DFT results

## TeS2 in C2, #5, under +2.25% shear between [001] and [010]
r2SCAN+D3(BJ) results
remark: doubtful: it relaxed to a cell whose proportions differ from the given one's by over 8%
min. optical phonon freq. at Γ (imag. as negative): 127.6 1/cm

## L21 MnFe2Ga in Fm-3m
PBEsol results
remark: not the ground state
min. optical phonon freq. at Γ (imag. as negative): 234.3 1/cm

## Sb5Se2 in I4/mmm, #139
r2SCAN+D3(BJ) results
min. optical phonon freq. at Γ (imag. as negative): -88.01 1/cm

## InAl6Sb3As4 in C2/m, #12, P = 4 GPa
PBEsol results
min. optical phonon freq. at Γ (imag. as negative): 47.08 1/cm

## zirconium platinum sulfide ZrPtS4 in Cm, #8
r2SCAN+D3(BJ) results
min. optical phonon freq. at Γ (imag. as negative): 75.00 1/cm

## palladium boride Pd2B in Pnnm, #58, under biaxial strain of -3.6% in the (100) plane
optB88-vdW results
min. optical phonon freq. at Γ (imag. as negative): 96.54 1/cm

## RbHS in Cmcm, at 1.5 GPa
r2SCAN results
min. optical phonon freq. at Γ (imag. as negative): 54.76 1/cm
⟨ε∞⟩: 2.868
long-wavelength index of refraction (isotropic average): 1.693

## TlHSe in P-1, #2
PET-MAD-S 1.6+D3(BJ) (machine-learned potential) results
min. optical phonon freq. at Γ (imag. as negative): 29.05 1/cm

## BaSbO3 in R-3, #148, under biaxial strain of -1.5% in the (11-20) plane
HISS+SOC results
min. optical phonon freq. at Γ (imag. as negative): 49.82 1/cm

## Au4Al3 in I4/mmm, +3.6% shear strain between [110] and [001]
SevenNet-0 (machine-learned potential) results
min. optical phonon freq. at Γ (imag. as negative): 11.19 1/cm

## VCoGa2 intermetallic in P4/mmm, #123
HSE06 results
min. optical phonon freq. at Γ (imag. as negative): 158.7 1/cm

## Mg2InPN4 in Pmn2_1, #31
r2SCAN results
min. optical phonon freq. at Γ (imag. as negative): 111.6 1/cm
⟨ε∞⟩: 4.693
long-wavelength index of refraction (isotropic average): 2.166

## TaNbW2Mo8 in P-1
r2SCAN results
min. optical phonon freq. at Γ (imag. as negative): 125.6 1/cm

## Cu2GeTe3 in Imm2, +2% biaxial strain in the (010) plane, other dimensions held
r2SCAN results
min. optical phonon freq. at Γ (imag. as negative): 51.09 1/cm

## barium magnesium platinum silicide BaMg2PtSi in I4mm, #107
PBEsol results
min. optical phonon freq. at Γ (imag. as negative): 82.76 1/cm
phonon-limited basal-plane resistivity at 300 K: 38.49 uOhm cm
ρc (phonon-limited, 300 K): 12.55 uOhm cm
λ: 0.284
electron mean free path (EMFP) at 300 K: 9.627 nm

## scandium zirconium vanadium antimonide ScZrV2Sb2 in I4mm, #107
HSE06 results
min. optical phonon freq. at Γ (imag. as negative): 101.1 1/cm

## niobium vanadium nitride NbVN in P4/nmm, #129
SevenNet-l3i5 (machine-learned potential) results
min. optical phonon freq. at Γ (imag. as negative): 97.41 1/cm

## ScNi2Zn intermetallic in P4/mmm, #123
PBEsol results
min. optical phonon freq. at Γ (imag. as negative): 161.8 1/cm

## ZnGaSbTe in R3m, #160
PET-MAD-S 1.6 (machine-learned potential) results
min. optical phonon freq. at Γ (imag. as negative): 44.89 1/cm
mean phonon thermal conductivity κph at a temperature of 300 K: 18.65 W/(m·K)
κL (⊥ c, 300 K): 18.81 W/(m·K)
lattice thermal conductivity in the c direction at 300 K: 18.35 W/(m·K)
mean phonon thermal conductivity κph at 300 K, excluding phonon-isotope scattering: 19.26 W/(m·K)

## Ba5Bi2OS in P4/mmm, #123
HSE06 results
min. optical phonon freq. at Γ (imag. as negative): -65.95 1/cm

## hafnium selenide Hf3Se2 in I4/mmm, #139, uniaxial [110] strain of +1%
rVV10 results
min. optical phonon freq. at Γ (imag. as negative): 68.63 1/cm

## scandium yttrium oxide ScYO4 in Cm, #8
r2SCAN results
min. optical phonon freq. at Γ (imag. as negative): 166.1 1/cm
mean phonon thermal conductivity κph at a temperature of 300 K: 12.06 W/(m·K)
mean phonon thermal conductivity κph at 300 K, excluding phonon-isotope scattering: 12.06 W/(m·K)

## indium aluminum oxide InAlO3 in R3m, #160, P = 12 GPa
r2SCAN results
min. optical phonon freq. at Γ (imag. as negative): 197.2 1/cm
mean phonon thermal conductivity κph at a temperature of 300 K: 44.08 W/(m·K)
κL (⊥ c, 300 K): 46.49 W/(m·K)
lattice thermal conductivity in the c direction at 300 K: 39.27 W/(m·K)
mean phonon thermal conductivity κph at 300 K, excluding phonon-isotope scattering: 44.19 W/(m·K)

## La2PdCuGe2 in P-6m2
PET-OMat-S (machine-learned potential) results
min. optical phonon freq. at Γ (imag. as negative): -34.26 1/cm

## manganese silicide Mn5Si in Cmmm, #65, P = 2 GPa
PBEsol results
min. optical phonon freq. at Γ (imag. as negative): 132.5 1/cm

## HfPtGe2 in P4/nmm
r2SCAN results
min. optical phonon freq. at Γ (imag. as negative): 64.95 1/cm

## NaInSnF6 in P312, +1% biaxial strain in the (0001) plane
WC results
min. optical phonon freq. at Γ (imag. as negative): 52.07 1/cm

## Fe5Sn intermetallic in Cmmm, #65
r2SCAN results
min. optical phonon freq. at Γ (imag. as negative): 110.0 1/cm

## H6O2ICl in R3m, #160, -3% biaxial strain in (0001), no Poisson relaxation
HSE06+D3 results
min. optical phonon freq. at Γ (imag. as negative): 69.05 1/cm

## Al4SbPBi2 in I-4
MACE-MPA-0 (machine-learned potential) results
min. optical phonon freq. at Γ (imag. as negative): 62.61 1/cm

## lanthanum iron aluminum oxide La2FeAlO6 in I4/m, #87, under biaxial strain of +3% in the (001) plane
PBEsol results
remark: not the ground state
min. optical phonon freq. at Γ (imag. as negative): -104.8 1/cm

## calcium molybdenum oxide CaMo2O4 in I4_1/amd, #141, uniaxial [100] strain of +1.2%
PBEsol results
min. optical phonon freq. at Γ (imag. as negative): -326.7 1/cm